First-principles data

- Au4 Cu1 Sn1 (Pmmm): r2SCAN unscreened plasma energy of free electrons 7.12 eV, least unscreened plasma energy over polarisations 6.60 eV, lowest plasmon 10.82 eV, plasmonic quality −ε1/ε2 at 633 nm 1.1, sunlight absorbed by an opaque piece 23 %, daylight through a 10 nm film 26 %
- La3Ir3Ga (Cmcm): r2SCAN unscreened plasma energy of free electrons 2.77 eV, least unscreened plasma energy over polarisations 1.77 eV, lowest plasmon 12.25 eV, sunlight absorbed by an opaque piece 43 %, daylight through a 10 nm film 26 %, width of hyperbolic range 0.00 eV
- PtVS2 (R-3m): r2SCAN unscreened plasma energy of free electrons 3.81 eV, lowest plasmon 22.70 eV, plasmonic quality −ε1/ε2 at 633 nm 0.09, sunlight absorbed by an opaque piece 43 %, mean interband ε2 from 800 to 2500 nm 34
- Au2 Mg4 Zn1 (R-3m): r2SCAN unscreened plasma energy of free electrons 6.46 eV, least unscreened plasma energy over polarisations 5.89 eV, lowest plasmon 9.25 eV, plasmonic quality −ε1/ε2 at 633 nm 0.70, sunlight absorbed by an opaque piece 22 %, daylight through a 10 nm film 18 %
- Fe2 Sn3 Ti3 (P-62m): r2SCAN unscreened plasma energy of free electrons 2.31 eV, least unscreened plasma energy over polarisations 1.69 eV, lowest plasmon 16.19 eV, sunlight absorbed by an opaque piece 42 %, daylight through a 10 nm film 20 %, width of hyperbolic range 0.00 eV
- Ag5Sb (Amm2): r2SCAN unscreened plasma energy of free electrons 6.32 eV, least unscreened plasma energy over polarisations 5.86 eV, lowest plasmon 9.37 eV, plasmonic quality −ε1/ε2 at 633 nm 1.0, sunlight absorbed by an opaque piece 25 %, daylight through a 10 nm film 29 %
- Ca1 Ni4 Zn1 (P-6m2): r2SCAN unscreened plasma energy of free electrons 3.33 eV, least unscreened plasma energy over polarisations 3.05 eV, lowest plasmon 7.41 eV, plasmonic quality −ε1/ε2 at 633 nm 0.48, sunlight absorbed by an opaque piece 37 %, daylight through a 10 nm film 26 %
- epsilon-Fe3Ge: r2SCAN unscreened plasma energy of free electrons 4.96 eV, least unscreened plasma energy over polarisations 4.61 eV, lowest plasmon 18.62 eV, sunlight absorbed by an opaque piece 40 %, daylight through a 10 nm film 21 %, width of hyperbolic range 0.00 eV
- Al1 Pt2 Sn1 Sr1 (P4/nmm): r2SCAN unscreened plasma energy of free electrons 4.80 eV, least unscreened plasma energy over polarisations 3.40 eV, lowest plasmon 12.83 eV, plasmonic quality −ε1/ε2 at 633 nm 0.96, sunlight absorbed by an opaque piece 34 %, daylight through a 10 nm film 44 %
- In3 Pt4 Sb1 Sr2 (P-4m2): r2SCAN unscreened plasma energy of free electrons 4.18 eV, least unscreened plasma energy over polarisations 2.37 eV, lowest plasmon 10.97 eV, plasmonic quality −ε1/ε2 at 633 nm 0.88, sunlight absorbed by an opaque piece 35 %, daylight through a 10 nm film 35 %
- ordered Hf0.5Zr0.5Rh (Cmcm): r2SCAN unscreened plasma energy of free electrons 3.91 eV, least unscreened plasma energy over polarisations 2.32 eV, lowest plasmon 12.29 eV, plasmonic quality −ε1/ε2 at 633 nm 0.01, sunlight absorbed by an opaque piece 44 %, daylight through a 10 nm film 27 %
- Mg1 O6 Re1 Sr2 (C2/m): r2SCAN unscreened plasma energy of free electrons 1.68 eV, least unscreened plasma energy over polarisations 1.45 eV, lowest plasmon 1.03 eV, width of clear window above plasmon 2.05 eV, sunlight absorbed by an opaque piece 80 %, daylight through a 10 nm film 95 %
- Au1 Mg8 Pd2 (Immm): r2SCAN unscreened plasma energy of free electrons 5.81 eV, least unscreened plasma energy over polarisations 4.69 eV, lowest plasmon 11.46 eV, plasmonic quality −ε1/ε2 at 633 nm 1.3, sunlight absorbed by an opaque piece 23 %, daylight through a 10 nm film 31 %
- La2 Pd4 Sb3 Sc1 (P-4m2): r2SCAN unscreened plasma energy of free electrons 2.35 eV, least unscreened plasma energy over polarisations 1.57 eV, lowest plasmon 12.88 eV, sunlight absorbed by an opaque piece 51 %, daylight through a 10 nm film 32 %, width of hyperbolic range 0.00 eV
- Bi1 Ge3 Sc8 Te4 (R-3m): r2SCAN unscreened plasma energy of free electrons 2.62 eV, least unscreened plasma energy over polarisations 2.52 eV, lowest plasmon 0.59 eV, width of clear window above plasmon 0.06 eV, sunlight absorbed by an opaque piece 57 %, daylight through a 10 nm film 36 %
- Ag1 Au1 Hf2 (Pmma): r2SCAN unscreened plasma energy of free electrons 3.81 eV, least unscreened plasma energy over polarisations 3.13 eV, lowest plasmon 12.93 eV, sunlight absorbed by an opaque piece 47 %, daylight through a 10 nm film 21 %, width of hyperbolic range 0.00 eV